Cs2CaTeS (Ima2)
functional: HSE12
m<sub>e</sub>*: 0.32 m₀

triclinic C<sub>28</sub>H<sub>30</sub>N<sub>4</sub>NiO<sub>8</sub> (P-1, No. 2)
functional: r²SCAN+rVV10
m<sub>e</sub>*: 5.30 m₀